Simulation summary

DFT-HSE06 predicts that Li2Te in P4/nmm has a unit cell volume (Z = 2) of 127.0 Å³ and a volume per atom of 21.16 Å³.
WC gives KLaO6Ti2 in Amm2 a volume of the unit cell of 236.9 Å³ and a number of formula units Z of 2.
DFT-r2SCAN predicts that InPd in Pm-3m has a cell volume (Z = 1) of 34.86 Å³.
r2SCAN+rVV10 gives AgSbSr2 in Fm-3m a volume of the unit cell (16 atoms) of 490.4 Å³.